Calculated properties

formula, space group, system, theory, remark, result
ZnInAl2As3Se, "Pmm2, #25", temperature: 300, r2SCAN, -, "lattice thermal conductivity along the most conductive direction at 300 K (BTE, r2SCAN) 15.22 W/(m K); Tr(κL)/3 of the isotopically pure material at 300 K (BTE, r2SCAN functional) 14.42 W/(m K); 4ph scattering rate Γ_4ph normalised by the total rate for heat-carrying modes at 300 K (BTE with r2SCAN force constants) 10.0 %; cutoff MFP giving half of the total lattice thermal conductivity at 300 K by the BTE with the r2SCAN meta-GGA 229.9 nm; lattice thermal conductivity κa at 300 K from r2SCAN BTE calculations 15.22 W/(m K); b-axis κl at T = 300 K obtained by solving the BTE with the r²SCAN functional 15.20 W/(m K)"
Ba2FeRuO6, "Fm-3m, #225", -, r2SCAN+U, -, zz component of the Ru electric-field-gradient tensor in its principal axis system -0.143 ×10²¹ V/m²; asymmetry parameter of the electric field gradient at Ru 0.00; magnitude of the Ru quadrupole coupling constant 1.59 MHz; highest NQR transition frequency for Ru 0.476 MHz; zz component of the O electric-field-gradient tensor in its principal axis system 9.37 ×10²¹ V/m²; asymmetry parameter of the electric field gradient at O 0.00
Zr8Ge7OsO32, C2, -, PBE0, -, computed E_gap 2.99 eV
K3IrCl6, "P21/c, #14", -, r2SCAN+rVV10, -, electron effective mass 2.10 mₑ
BaTi8O16, "P-1, #2", -, r2SCAN+U, -, elastic stiffness constant C24 -30.5 GPa; elastic stiffness constant C25 0.2 GPa; elastic stiffness constant C26 1.5 GPa; elastic stiffness constant C34 0.6 GPa; elastic stiffness constant C35 0.8 GPa; elastic stiffness constant C36 0.0 GPa
GeSi7, "P-43m, #215", "N incorporated on the Ge sublattice (N_Ge), growth conditions giving the lowest defect formation energy", r2SCAN with HSE06 band edges, -, energy of formation for net charge +1 with the electron chemical potential at the VBM 3.21 eV; energy of formation for net charge 0 with the electron chemical potential at the VBM 3.98 eV; energy of formation for net charge -1 with the electron chemical potential at the VBM 4.79 eV
Ba6N3H2I, "P-3m1, #164", -, r2SCAN+rVV10, -, energy above the ground-state hull 19 meV atom⁻¹; cohesive energy of the solid 3.73 eV per atom; calculated density 5.28 g/cm^3; ΔEf with SOC -0.907 eV per atom
KSbBrF3, "P-1, #2", -, r2SCAN, -, energy above the ground-state hull 0.0 meV atom⁻¹; cohesive energy of the solid 3.59 eV per atom; calculated density 3.96 g/cm^3; ΔEf with SOC -2.353 eV per atom
RuSi64, "P-43m, #215", -, r2SCAN, -, shear elastic modulus 66.2 GPa; E-modulus 162 GPa; negative ratio of transverse to axial strain 0.22; calculated density 2.44 g/cm^3; bulk modulus −V(∂P/∂V) 97.5 GPa; universal anisotropy factor AU 0.22
SiSSe, P2, on the lattice of GeSSe, r2SCAN, -, computed E_gap 0.96 eV
FeCo2CuN, "P4/mmm, #123", -, r2SCAN+SOC, -, magneto-crystalline anisotropy energy density K_MCA -1.59 MJ/m³; E_MAE -0.17 meV per magnetic atom; spin magnetisation 1.29 T
Sc5CuIn4, P4/mmm, -, r2SCAN, -, ρλ along the worst axis 31.7 ×10⁻¹⁶ Ω m²; current spin polarisation P -3 %
HgIn4P4S, "R3m, #160", -, "r2SCAN+rVV10 with independent particles and HSE06's gap, where absorption reaches 1 per μm", -, absorption onset (α = 1 μm⁻¹) 1.26 eV
"PbZr0.25Hf0.75O3/BaTiO3 heterojunction, (001) orientation, at the in-plane lattice constant of BaTiO3", -, -, a dielectric-dependent hybrid+SOC, this method failed a lab check: barrier for electrons, CBO (second layer relative to the first layer) -0.241 eV
K3LaBi2Se6, C2/m, -, r2SCAN+rVV10, -, volume 30.6 Å³/atom
LiInRh4O8, "F-43m, #216", -, r2SCAN, -, dominant Raman mode frequency 626 cm-1; area percentage of the strongest Raman peak 43; absolute Raman scattering efficiency of the strongest line 9700 ×10⁻⁹ per cm per sr; sum of the scattering efficiencies of all Raman lines 22000 ×10⁻⁹ per cm per sr; mean ε∞ 7.26
Nd2CuO4, "Cmce, #64", -, r2SCAN, -, effective mass of electrons along the crystallographic a axis 1.1 mₑ; electron m* (∥ c) 1.4 mₑ
YSc5In4, P4/mmm, -, r2SCAN, -, enthalpy of formation -0.42 eV per atom
Ti5Mo3, "C2/m, #12", -, r2SCAN+rVV10, -, calculated density 6.82 g/cm^3; energy relative to competing phases 42 meV atom⁻¹; cohesive energy of the solid 5.37 eV per atom; electronic density of states at the Fermi level N(EF) 1.07 per eV per atom
Mg8Rh2Bi3, "Cmmm, #65", -, r2SCAN, -, enthalpy of formation -0.23 eV per atom
Cs2HgNpBr6, "Pmmn, #59", -, r2SCAN+U, -, energy above the ground-state hull 96 meV atom⁻¹; calculated density 4.03 g/cm^3
MgSb4Se7, "C2/m, #12", n-type carriers, HSE06+SOC, -, maximum PF/τ at 300 K with a Seebeck coefficient of at least 100 μV/K in magnitude 2.7 ×10¹⁰ W/(m K² s); maximum PF/τ at 600 K with a Seebeck coefficient of at least 100 μV/K in magnitude 7.3 ×10¹⁰ W/(m K² s)
Sr3Ga2O6, "I4/mmm, #139", -, r2SCAN shifted to the HSE06 gap, -, direct absorption edge (α = 1 μm⁻¹) 3.58 eV; computed blueshift of the absorption onset from the bandgap 0.72 eV; direct absorption edge (α = 10 μm⁻¹) 5.25 eV; α at 589 nm (direct transitions only) 0.00 per μm; photovoltaic efficiency limit of a 0.5 μm film from direct optical transitions 0.7 %
CaRhSn, Pnma, -, r2SCAN, -, ε2^inter(0.5 eV) 68; ε2^inter(0.75 eV) 42; ε2^inter(1 eV) 27; ε2^inter(1.25 eV) 23; ε2^inter(1.5 eV) 17; ε2^inter(2 eV) 11